Crystal  Space group  Theory  Unit cell volume (Z = 2) [Å³]
monoclinic CdGe(SO4)2  C2/m, #12  DFT-r2SCAN  321.4